GGA-PBEsol run on Au2BaSn (R-3m) finished: cell volume (hexagonal axes) = 323.4 Å³, number of formula units Z = 3, volume per atom = 26.95 Å³
GGA-PBE run on ThCr2Si2-type As2BaRu2 (I4/mmm) finished: cell volume (Z = 2) = 218.1 Å³, volume per atom = 21.81 Å³
PBE+D3(BJ) run on GeSSe3Sn (P3m1) finished: cell volume = 138.5 Å³, number of atoms in the cell = 6
MS0 run on CsKNa2Te2 (P4mm) finished: cell volume = 229.5 Å³, number of formula units Z = 1
GGA-PBEsol run on N3Sr2V (C2/c) finished: cell volume (Z = 8) = 751.8 Å³, volume per atom = 15.66 Å³
r²SCAN run on N2Na3Zr (P-3m1) finished: cell volume (12 atoms) = 237.5 Å³, volume per atom = 19.79 Å³
r2SCAN+U run on Br5Cs2SeU (I4mm) finished: cell volume (Z = 2) = 689.6 Å³, volume per atom = 38.31 Å³
r2SCAN+rVV10 run on ILaNi (P-3m1) finished: cell volume (Z = 2) = 176.1 Å³
SOGGA11 run on MoN4W3 (P-6m2) finished: cell volume = 80.61 Å³, number of formula units Z = 1
r²SCAN run on Pb6STe5 (P-3m1) finished: cell volume (12 atoms) = 400.5 Å³, volume per atom = 33.38 Å³
EAM (force field) run on TiMo3 (Immm) finished: cell volume (Z = 2) = 128.3 Å³, volume per atom = 16.04 Å³
GGA-PBEsol run on GeMg2O6Si (R3) finished: cell volume (hexagonal axes) = 279.2 Å³, number of formula units Z = 3